Computed values

When rhombohedral YMg₂PO₆ (R3, #146) is calculated with hybrid DFT (HSE06), the electron effective mass m* is 1.18 mₑ.

When rhombohedral CrIn₃Cl₆ (R3̄c, #167) is calculated with r2SCAN+U+rVV10, the electron effective mass m* is 3.40 mₑ.

We ran DFT (LDA) on Hf2Sn3S6Se4 (P3m1) and found that its electron effective mass m* is 0.50 mₑ.

When tetragonal Sr₁₁C₂N₁₀ (P4₂/mnm, #136) is calculated with DFT (r2SCAN), the electron effective mass m* is 0.49 mₑ.

When trigonal Zn₂CaO₃ (P3m1, #156) (12 GPa) is calculated with GLLB-SC, the electron effective mass m* is 0.34 mₑ.

We ran r2SCAN+rVV10 on RuI3Br (P21/m) and found that its electron effective mass m* is 1.10 mₑ.

We ran TASK on tetragonal MgLiNaS₂ (I4̄m2, #119) and found that its electron effective mass m* is 0.60 mₑ.

We ran r2SCAN+rVV10 on monoclinic C₄H₂Cl₂N₄O₂ (C2/c, #15) and found that its electron effective mass m* is 8.20 mₑ.

We ran optB88-vdW on MgIn2HfO6 (R-3) (-0.5% uniaxial strain along [1-100]) and found that its electron effective mass m* is 0.34 mₑ.

We ran r2SCAN+rVV10 on monoclinic C₁₄H₁₆FeN₂O₆ (P2₁/c, #14) and found that its electron effective mass m* is 13.00 mₑ.

We ran r2SCAN+rVV10 on rhombohedral Ag₃K₃P₂ (R3̄m, #166) and found that its electron effective mass m* is 0.32 mₑ.

When orthorhombic SbSeCl (Pnma, #62) is calculated with r2SCAN+rVV10, the electron effective mass m* is 0.50 mₑ.

When monoclinic In₅P₂As₂Sb (Cm, #8) is calculated with r2SCAN+D3(BJ)-ATM (remark: doubtful: the gap is so narrow that the bands may be inverted), the electron effective mass m* is 0.03 mₑ.

When trigonal lithium zirconium chloride (Li₂ZrCl₆) (P3̄1c, #163) is calculated with r2SCAN+rVV10, the electron effective mass m* is 5.30 mₑ.

When orthorhombic MoK₃O₄ (Pmn2₁, #31) is calculated with r2SCAN+U, the electron effective mass m* is 0.77 mₑ.

We ran r2SCAN+rVV10 on monoclinic Re₆Cs₄S₁₃ (C2/c, #15) and found that its electron effective mass m* is 3.40 mₑ.

We ran r2SCAN+rVV10 on monoclinic ordered Rb₀.₄Li₀.₆Br (C2/m, #12) and found that its electron effective mass m* is 0.37 mₑ.

When monoclinic ScCd₂CsBr₈ (C2/m, #12) is calculated with r2SCAN+rVV10, the electron effective mass m* is 1.40 mₑ.

When LiNpS2 (I41/amd) is calculated with DFT (r2SCAN), the electron effective mass m* is 0.65 mₑ.

We ran hybrid DFT (HSE06) on orthorhombic GaAlPSb (Pmc2₁, #26) and found that its electron effective mass m* is 0.19 mₑ.

When tetragonal CaRb₂Cl₂Br₂ (I4/mmm, #139) is calculated with DFT (r2SCAN), the electron effective mass m* is 0.40 mₑ.

When tetragonal Ca₂RbKAsSb (P4mm, #99) is calculated with DFT (LDA), the electron effective mass m* is 0.21 mₑ.

We ran DFT-PBEsol on tetragonal AlGa₂PSb₂ (I4̄m2, #119) and found that its electron effective mass m* is 0.19 mₑ.

When trigonal Y₂Tl₂Te₃Se (P3m1, #156) is calculated with r2SCAN+rVV10, the electron effective mass m* is 0.64 mₑ.

We ran r2SCAN+rVV10 on monoclinic NpYBr₆ (C2, #5) and found that its electron effective mass m* is 26.00 mₑ.

When tetragonal In₂CuAgSe₄ (I4̄2m, #121) is calculated with HSE06 + spin-orbit coupling, the electron effective mass m* is 0.09 mₑ.

We ran r2SCAN+rVV10 on orthorhombic TaAuK₂S₄ (Fddd, #70) and found that its electron effective mass m* is 1.20 mₑ.

When rhombohedral CdMgC₂N₄ (R3̄m, #166) (1/1 SL) is calculated with MS2, the electron effective mass m* is 0.64 mₑ.

When triclinic C₁₁H₁₄N₃O₅P (P1̄, #2) is calculated with r2SCAN+rVV10, the electron effective mass m* is 29.00 mₑ.

We ran r2SCAN+D3(BJ)-ATM+SOC on rhombohedral ZnHg₂Cd₂S₅ (R3m, #160) and found that its electron effective mass m* is 0.09 mₑ.

In the lab, unstrained SiC (3C, F-43m) shows an electron mass of 0.32 m_e (conductivity). When 3C-silicon carbide (-1% equibiaxial strain in (111)) is calculated with GFN1-xTB (tight binding), the electron effective mass m* is 0.42 mₑ.

We ran r2SCAN+rVV10 on C14H10ClN3S2 (P21) and found that its electron effective mass m* is 6.20 mₑ.